AuPd2Sc2 (P4/mbm) by DFT (r2SCAN) → dNN(Sc–Pd) 2.65 Å, dNN(Pd–Au) 2.88 Å
Sc3Ni2Rh (P4/mmm) by DFT (r2SCAN) → dNN(Sc–Ni) 2.73 Å, dNN(Sc–Rh) 2.77 Å
Ba2Mg7 (R-3m) by DFT (r2SCAN) → shortest Mg–Mg bond length 3.11 Å, dNN(Ba–Mg) 3.73 Å
ZnRu4Hf5 (P4/mmm) by DFT (r2SCAN) → dNN(Hf–Ru) 2.79 Å, dNN(Hf–Zn) 2.84 Å
Li3PmBi2 (P-3m1) by DFT (r2SCAN) → dNN(Li–Bi) 2.80 Å, shortest Li–Li bond length 2.91 Å, dNN(Pm–Bi) 3.29 Å
InPt6Mn (Fm-3m) by DFT (r2SCAN) → dNN(Mn–Pt) 2.81 Å, dNN(Pt–In) 2.81 Å, shortest Pt–Pt bond length 2.81 Å
Mn2O(PO4) (P-1) by r2SCAN+U → dNN(P–O) 1.52 Å, dNN(Mn–O) 1.90 Å
Ra2CeAmO6 (Fm-3m) by DFT (r2SCAN) → dNN(Am–O) 2.21 Å, dNN(Ce–O) 2.24 Å, dNN(Ra–O) 3.15 Å
SnPd2U2 (P4/mbm) by DFT (r2SCAN) → shortest Pd–Pd bond length 2.76 Å, dNN(U–Pd) 2.87 Å, dNN(Pd–Sn) 3.07 Å
Ir2PdF9 (P321) by DFT (r2SCAN) → dNN(Ir–F) 1.93 Å, dNN(Pd–F) 2.20 Å
Ti2Rh2Au (P4/mbm) by DFT (r2SCAN) → dNN(Ti–Rh) 2.54 Å, dNN(Rh–Au) 2.82 Å
C6H12CuN4OS2 (Cc) by r2SCAN+rVV10 → dNN(O–H) 0.98 Å, dNN(N–H) 1.02 Å, dNN(C–H) 1.09 Å, dNN(C–N) 1.17 Å, dNN(C–S) 1.62 Å, dNN(Cu–N) 1.93 Å
Ag6YLa2 (P6/mmm) by DFT (r2SCAN) → shortest Ag–Ag bond length 2.73 Å, dNN(Y–Ag) 3.27 Å, dNN(La–Ag) 3.31 Å
Rh3NdC (Pm-3m) by DFT (r2SCAN) → dNN(Rh–C) 2.10 Å, dNN(Nd–Rh) 2.97 Å
Mg2CoWO6 (P21/c) by r2SCAN+U → dNN(W–O) 1.90 Å, dNN(Co–O) 1.99 Å, dNN(Mg–O) 2.04 Å
NbCs2O4H (Cmc2_1) by DFT (r2SCAN) → dNN(O–H) 1.20 Å, dNN(Nb–O) 1.82 Å, dNN(Cs–O) 2.90 Å
SnPdLaLi (F-43m) by DFT (r2SCAN) → dNN(La–Pd) 3.01 Å, dNN(Li–La) 3.01 Å, dNN(Li–Sn) 3.01 Å
Rb2HgGa2Cl6 (P-1) by r2SCAN+rVV10 → dNN(Ga–Cl) 2.22 Å, dNN(Rb–Cl) 3.30 Å, dNN(Hg–Cl) 3.35 Å
FeCePb2O6 (R3) by r2SCAN+U → dNN(Fe–O) 2.00 Å, dNN(Ce–O) 2.23 Å, dNN(Pb–O) 2.37 Å
ordered IrGa0.5Al0.5 (Fm-3m) by DFT (r2SCAN) → dNN(Ir–Al) 2.61 Å, dNN(Ir–Ga) 2.61 Å
ordered Mg0.75Cd0.125Zn0.125O (P4/mmm) by DFT (r2SCAN) → dNN(Mg–O) 2.01 Å, dNN(Cd–O) 2.16 Å, dNN(Zn–O) 2.16 Å
CoCaAs (P4/nmm) by DFT (r2SCAN) → dNN(Co–As) 2.48 Å, dNN(Ca–As) 2.98 Å
Ni10GeB3 (Fm-3m) by DFT (r2SCAN) → dNN(Ni–B) 2.04 Å, dNN(Ni–Ge) 2.34 Å
SnAg2RaSe4 (I222) by r2SCAN+rVV10 → dNN(Sn–Se) 2.54 Å, dNN(Ag–Se) 2.56 Å, dNN(Ra–Se) 3.45 Å